First-principles data

Calculations on amorphous In50Si30W20 oxide with r2SCAN+rVV10 (remark: a learned potential made the glass) yield a Cahill–Pohl κ_min at 300 K of 0.78 W m-1 K-1, a Cahill–Pohl κ_min in the high-temperature limit of 0.84 W m-1 K-1, a longitudinal sound velocity vl of 4.21 km/s and a transverse sound velocity of 2.20 km/s.
With r2SCAN+rVV10, we obtain for PrNa2KCl6 [R3, no. 146] an energy spacing of the two uppermost valence bands of 0.00 eV.
Calculations on Pd2SrAsH [Cmcm, no. 63] with DFT (r2SCAN) yield a Sr 4d contribution to N(EF) in states per eV per Sr atom of 0.20, a Pd 4d contribution to N(EF) in states per eV per Pd atom of 0.28, an As 4s contribution to N(EF) in states per eV per As atom of 0.029, an As 4p contribution to N(EF) in states per eV per As atom of 0.44 and a H 1s contribution to N(EF) in states per eV per H atom of 0.052.
With DFT (r2SCAN), we obtain for Al2SbO6 [P42/mnm, no. 136] an Al–O nearest-neighbor distance of 1.88 angstrom and a Sb–O nearest-neighbor distance of 1.97 angstrom.
Calculations on Ni2Cu2LiLa [P-3m1, no. 164] ((10-10)-plane biaxial strain: +1%) with PET-MAD-S 1.6 (machine-learned potential) yield a volume of 15.9 A^3/atom.
With r2SCAN + SOC, we obtain for hole transport in ScPdLaSe3 [P21/m, no. 11] (remark: The undoped crystal's own electrons and holes change the coefficient by 10 μV/K or more up to 10²⁰ per cm³ at 300 K, up to 10²⁰ at 600 K and up to 10²⁰ at 900 K, and the second set's often at heavier doping and lower temperature too. Those values, of which some even have their sign reversed, hang on the overlap, and on giving electrons and holes the same relaxation time. r2SCAN can close a real gap. HSE06 gives these bands a gap of 0.21 eV) a Seebeck coefficient at 900 K and a carrier concentration of 1e+18 cm⁻³ of -49 μV/K, a Seebeck coefficient at 900 K and a carrier concentration of 1e+19 cm⁻³ of -45 μV/K and a Seebeck coefficient at 900 K and a carrier concentration of 1e+21 cm⁻³ of 55 μV/K.
With MACE-MPA-0 (machine-learned potential), we obtain for Ni2C [P-62m, no. 189] a volume of 8.6 A^3/atom.
Calculations on SnCa2Ba4GeTe8 [C2/m, no. 12] (applied [001]–[010] shear of +4.5%) with DFT (LDA) (remark: doubtful) yield an effective mass of electrons of 0.27 mₑ.
With DFT (r2SCAN), we obtain for PuOCl [P4/nmm] a Pu–O nearest-neighbor distance of 2.34 angstrom and a Pu–Cl nearest-neighbor distance of 3.12 angstrom.
With DFT (r2SCAN), we obtain for Sc2HfCo2 [C2/c] a Sc 3d contribution to N(EF) in states per eV per Sc atom of 0.62, a Hf 5d contribution to N(EF) in states per eV per Hf atom of 0.86 and a Co 3d contribution to N(EF) in states per eV per Co atom of 0.52.
With SevenNet-l3i5 (machine-learned potential), we obtain for GeSi8C [R3m, no. 160] (-4.5% strain along [11-20], no Poisson relaxation) an E(ε) − E(0) of 15.74 meV/atom and a uniaxial stress σ (positive in tension) of -6.005 GPa.
Calculations on Cs2Mo3O19P5 [P21/m, no. 11] with r2SCAN+U yield an E(VB) − E(VB−1) in the spin channel of the valence-band maximum of 0.00 eV.